Calculated properties

Calculations on trigonal Cd3O(OH)4 (space group P-3m1) with r²SCAN+D4 yield a shear modulus of 21 GPa and a Young's modulus of 57 GPa.

With r2SCAN, we obtain for monoclinic Ba2AlF7 (space group C2/c) a shear modulus of 17.6 GPa, a Young's modulus of 47.7 GPa, a Poisson ratio of 0.35, a density of 4.52 g/cm³, a hydrostatic bulk modulus of 53.7 GPa and a universal anisotropy index of 1.7.

Calculations on tetragonal Ba2AgZn3Al4 (space group P-4m2) with r2SCAN yield a shear modulus of 28.3 GPa, a Young's modulus of 71.9 GPa, a Poisson ratio of 0.27, a density of 5.00 g/cm³, a hydrostatic bulk modulus of 52.8 GPa and a universal anisotropy index of 0.63.

With r²SCAN+rVV10, we obtain for Sr3MgCdAs2Se2 (space group R3m) a shear modulus of 34 GPa and a Young's modulus of 84 GPa.